r2SCAN run on K4Er(P3O9)2Cl·3H2O in P6_3/m finished: elastic constant C11 = 33.9 GPa, elastic constant C12 = 12.9 GPa, elastic constant C13 = 25.0 GPa, elastic constant C33 = 96.1 GPa, elastic constant C44 = 23.2 GPa
r2SCAN+rVV10 with HSE06 band edges run on orpiment (As2S3) in P2_1/c, N-for-S substitution, atomic position 4e: 0.39, 0.62, 0.9 finished: number of unpaired electrons in the +1 charge state = 0.00, number of unpaired electrons in the 0 charge state = 1, number of unpaired electrons in the -1 charge state = 0.00
r2SCAN + SOC run on Bi3TaO7 (bismuth tantalum oxide) in C222_1, valence-band holes finished: Seebeck coefficient (1e+18 cm⁻³ doping, 300 K) = 699 μV K⁻¹, Seebeck coefficient (1e+19 cm⁻³ doping, 300 K) = 501 μV K⁻¹, Seebeck coefficient (1e+20 cm⁻³ doping, 300 K) = 306 μV K⁻¹, Seebeck coefficient (1e+21 cm⁻³ doping, 300 K) = 125 μV K⁻¹
r2SCAN run on NpPuS3 (neptunium plutonium sulfide) in Pnma finished: S 3p electron count per atom (filled states) = 4.5, occupied S 3p band center relative to the Fermi level = -3.45 eV
r2SCAN with HSE06 band edges run on Li2Ti6O13 (lithium titanium oxide) in C2/m, N-for-O substitution, Wyckoff position 4i (0.3, 0, 0.57), at the chemical potential limit that most favours the defect (remark: further charges may be stable) finished: formation energy at the VBM for charge state +3 = -2.85 eV, formation energy at the VBM for charge state +2 = -1.02 eV, formation energy at the VBM for charge state +1 = 0.86 eV, formation energy at the VBM for charge state 0 = 2.74 eV, formation energy at the VBM for charge state -1 = 4.38 eV
r2SCAN run on LiPdPt6 in Fm-3m finished: Pd 4d partial density of states at the Fermi level per eV per Pd atom = 1.37, Pt 5d partial density of states at the Fermi level per eV per Pt atom = 1.08
r2SCAN run on RhPt intermetallic in Pmmn finished: average QTAIM charge of Rh = 0.16 e, average QTAIM charge of Pt = -0.16 e
r2SCAN run on L21 MgNi2Sb(100), terminated by half a layer of MgSb over 2 Ni finished: outward displacement of the outermost Mg atoms relative to the slab centre = -0.14 angstrom, outward displacement of the outermost Sb atoms relative to the slab centre = 0.06 angstrom
r2SCAN run on NbMn4Rh intermetallic in F-43m finished: Nb 4d electron count per atom (filled states) = 4.4, occupied Nb 4d band center relative to the Fermi level = -2.29 eV, Mn 3d electron count per atom (filled states) = 5.7, occupied Mn 3d band center relative to the Fermi level = -2.71 eV, Rh 4d electron count per atom (filled states) = 8.3, occupied Rh 4d band center relative to the Fermi level = -2.64 eV
r2SCAN run on ordered PbSe0.5Te0.5 in P4/nmm, +1.6% (001) biaxial strain finished: volume = 33.2 Å^3/atom
r2SCAN with HSE06 band edges run on ZrOS in P2_13, H interstitial finished: trap level Et − Ev (+1/-1) = 2.76 eV, trap depth Ec − Et (+1/-1) = 0.78 eV
r2SCAN run on Zr3Rh2Ag intermetallic in P4/mmm finished: Zr 4d partial density of states at the Fermi level per eV per Zr atom = 1.10, Rh 4d partial density of states at the Fermi level per eV per Rh atom = 0.52, Ag 4d partial density of states at the Fermi level per eV per Ag atom = 0.12
rVV10 run on SbF3 in Ama2, at 1 GPa (remark: doubtful: it relaxed to a cell whose proportions differ from the given one's by over 8%; without LO-TO splitting) finished: highest phonon wavenumber at q = 0 (without LO–TO splitting) = 517 cm⁻¹
r2SCAN+D3 run on ZrVCl6 (zirconium vanadium chloride) in P-31c, temperature: 300 finished: four-phonon contribution to the total scattering rate of heat-carrying phonons at 300 K (BTE, r2SCAN) = 11.5 %, Λ at κ_cum/κL = 0.5 (r2SCAN phonon BTE, 300 K) = 17.1 nm
r2SCAN run on MoBO3 in P6_322 finished: volumetric mass density = 5.06 g/cm³, E_coh = 6.17 eV per atom
PBEsol+DMFT run on Mn4Co3Ni intermetallic in P4/mmm finished: largest screened d-shell local moment in the paramagnetic phase = 3.367 μ_B, largest instantaneous d-shell magnetic moment = 3.562 μ_B